crystal & space group & method & result \\
\hline
FeCoNi$_{2}$B$_{2}$ (iron cobalt nickel boride) & Fmm2, no. 42 & r²SCAN & conventional cell volume (Z = 4) 210.2 Å³ \\
Sc2InAl2N5 & Imm2 & r²SCAN & conventional cell volume 208.8 Å³; number of formula units Z 2; volume per atom 10.44 Å³ \\
Li3PSe4 & P-43m & LAK & conventional cell volume (8 atoms) 248.0 Å³; volume per atom 31.00 Å³ \\
Co-Pt-Ni compound CoPt$_{6}$Ni$_{5}$ & Immm, no. 71 & GGA-PBEsol & conventional cell volume (24 atoms) 308.2 Å³ \\